When In₃GaSe₃S (Pm, monoclinic) is calculated with SevenNet-l3i5+D3(BJ) (machine-learned potential), the conventional cell volume is 220.7 Å³ and the number of formula units Z is 1.
When Hf₃NbC₄ (Pmmm, orthorhombic) is calculated with r2SCAN, the conventional cell volume is 96.77 Å³ and the number of atoms in the cell is 8.
When Ca₅As₅P₃ (Cm, monoclinic) is calculated with LDA, the conventional cell volume (Z = 2) is 594.7 Å³.
When Ru₃PtGa₄ (R3̄m, rhombohedral) is calculated with r2SCAN, the conventional cell volume (hexagonal axes) is 328.2 Å³, the number of atoms in the cell is 24 and the volume per atom is 13.68 Å³.
We ran r2SCAN+rVV10 on CrVO2(OH)2 (Pm) and found that its conventional cell volume is 70.08 Å³ and its number of formula units Z is 1.
When NaSr₂AcTe₃Se (Pm, monoclinic) is calculated with LDA, the conventional cell volume (8 atoms) is 265.1 Å³.
We ran r2SCAN+rVV10 on Rb₂Te (P6₃/mmc, hexagonal) and found that its conventional cell volume (Z = 2) is 247.6 Å³.
We ran PBEsol on Y₂GeSiO₇ (Cm, monoclinic) and found that its conventional cell volume (22 atoms) is 296.4 Å³ and its volume per atom is 13.47 Å³.
When NaOH (P4/nmm, tetragonal) is calculated with PBE (remark: doubtful), the conventional cell volume (6 atoms) is 88.92 Å³.
When Cs₃LaSc₂S₆ (Cm, monoclinic) is calculated with LDA, the conventional cell volume (24 atoms) is 629.9 Å³.
We ran MACE-MPA-0 (machine-learned potential) on Sc₃AlN₄ (I4/mmm, tetragonal) and found that its conventional cell volume is 172.5 Å³, its number of formula units Z is 2 and its volume per atom is 10.78 Å³.
We ran HSE06 on Mg2Zn2STe2Se (Pm) and found that its conventional cell volume (8 atoms) is 215.8 Å³.
When NaHgP (P6₃mc, hexagonal) is calculated with BLYP, the conventional cell volume (Z = 2) is 168.4 Å³.
When SrCaMg₄Pt₂ (Pm, monoclinic) is calculated with PET-OMat-S (machine-learned potential), the conventional cell volume is 192.6 Å³ and the number of formula units Z is 1.
We ran WC on SnGeO₄ (Pmn2₁, orthorhombic) and found that its conventional cell volume is 133.3 Å³, its number of atoms in the cell is 12 and its volume per atom is 11.11 Å³.
When Au₂BC₂ (I4/mmm, tetragonal) is calculated with PBEsol (remark: doubtful: it relaxed to a cell whose proportions differ from the given one's by over 8%), the conventional cell volume (10 atoms) is 126.8 Å³.